Q: What does r²SCAN give for Sr₂MnSbO₆ [I4/mmm]?
A: The conventional cell volume (Z = 2) is 249.2 Å³.

Q: What does LDA give for tetragonal CsHF₂?
A: The unit cell volume is 267.0 Å³ and the number of formula units Z is 4.

Task: estimate the r²SCAN result for NaNiCuP₂ [I4̄m2].
Answer: volume of the conventional unit cell 141.4 Å³ and number of atoms in the cell 10

Q: What does GGA-PBEsol give for Cs₃GaF₆ [P1̄]?
A: The unit cell volume (10 atoms) is 203.8 Å³ and the volume per atom is 20.38 Å³.

Q: What does PET-MAD-S 1.6 (machine-learned potential) give for Sr₆AsP₂At₃ [C2/c]?
A: The cell volume (Z = 4) is 1786 Å³.

Task: estimate the r²SCAN+D4 result for ScAsTe [P4/nmm].
Answer: volume of the unit cell 132.2 Å³ and number of formula units Z 2

Q: What does MACE-MPA-0 (machine-learned potential) give for Y4P2S3 [P-6m2]?
A: The unit cell volume (Z = 1) is 225.0 Å³.

Task: estimate the r²SCAN result for Ca₂Cu₅N₃ [P1].
Answer: volume of the conventional unit cell 1050 Å³, number of atoms in the cell 80 and volume per atom 13.12 Å³

Q: What does r²SCAN give for MgSi4C4 [P-6m2]?
A: The unit cell volume (Z = 1) is 98.37 Å³.

Q: What does PET-OMAD-S (machine-learned potential) give for hcp Sr?
A: The unit-cell volume (2 atoms) is 104.2 Å³.

Q: What does GGA-PBE give for LuScSi₂O₇ [C2]?
A: The cell volume V is 269.9 Å³ and the number of formula units Z is 2.

Task: estimate the r²SCAN+rVV10 result for CsSe₄S₅ [P1̄].
Answer: volume of the unit cell (40 atoms) 1192 Å³

Q: What does r²SCAN give for ScAgIn [P6₃/mmc]?
A: The cell volume V (Z = 2) is 124.1 Å³ and the volume per atom is 20.68 Å³.

Q: What does MACE-MPA-0 (machine-learned potential) give for ZrTiSi₂ [Pmn2₁]?
A: The cell volume V is 129.7 Å³, the number of formula units Z is 2 and the volume per atom is 16.21 Å³.

Q: What does r²SCAN+SOC give for Y₂CoGa₈ [P4/mmm]?
A: The unit cell volume is 195.0 Å³, the number of atoms in the cell is 11 and the volume per atom is 17.73 Å³.

Q: What does r²SCAN give for KBeN [Cmce]?
A: The unit cell volume (24 atoms) is 325.5 Å³.

Task: estimate the HSE06+D3 result for LiSrAgSiS₄ [I4̄].
Answer: unit cell volume 319.8 Å³ and number of formula units Z 2

Task: estimate the PET-OMat-S (machine-learned potential) result for alpha-quartz SiO2 [P3221].
Answer: unit cell volume (Z = 3) 119.6 Å³

Task: estimate the r²SCAN+rVV10 result for TlPb₂Te₂Br [I4/mmm].
Answer: unit cell volume 418.6 Å³ and number of atoms in the cell 12

Q: What does r²SCAN+rVV10 give for IrPt₂Pd [P4/mmm]?
A: The volume of the conventional unit cell (4 atoms) is 58.99 Å³.

Task: estimate the MACE-MPA-0+D3(BJ) (machine-learned potential) result for monoclinic As₂Se₃ [P2₁/c] (remark: doubtful: it relaxed to a cell whose proportions differ from the given one's by over 8%).
Answer: cell volume (20 atoms) 512.3 Å³

Q: What does CHGNet 0.3.0+D3(BJ) (machine-learned potential) give for C20H14F4O4 [P-1] (remark: doubtful: it relaxed to a cell whose proportions differ from the given one's by over 8%)?
A: The unit cell volume is 420.5 Å³ and the number of atoms in the cell is 42.

Task: estimate the GGA-PBEsol result for Ba₂ZrTaO₆ [Fm3̄m].
Answer: unit-cell volume (Z = 4) 561.6 Å³

Q: What does r²SCAN give for Ce₃Fe₂Al₁₃ [P4̄m2]?
A: The unit-cell volume is 335.5 Å³, the number of formula units Z is 1 and the volume per atom is 18.64 Å³.

Q: What does r²SCAN give for Ti₂SiGe₃ [Cm]?
A: The unit cell volume is 212.4 Å³ and the number of formula units Z is 2.

Q: What does BEEF-vdW give for V₃PtN [Pm3̄m]?
A: The volume of the conventional unit cell (Z = 1) is 61.22 Å³.

Task: estimate the rev-vdW-DF2 result for NbMoSeTe₃ [P3m1].
Answer: unit cell volume 148.5 Å³ and number of atoms in the cell 6

Q: What does optB88-vdW give for PbZrSe₃ [R3m]?
A: The volume of the conventional unit cell (hexagonal axes) is 431.3 Å³ and the number of atoms in the cell is 15.

Q: What does LDA give for zinc-blende InBi?
A: The unit cell volume (Z = 4) is 292.9 Å³.

Task: estimate the r²SCAN result for InGa2Al2P5 [Cm].
Answer: unit-cell volume 426.5 Å³ and number of atoms in the cell 20

Q: What does GGA-PBEsol give for Ga₃AlN₃P [R3m]?
A: The unit cell volume (hexagonal axes, Z = 3) is 315.5 Å³.

Q: What does PET-MAD-S 1.6 (machine-learned potential) give for YHg₂Al₂ [I4/mmm]?
A: The unit cell volume (10 atoms) is 214.3 Å³.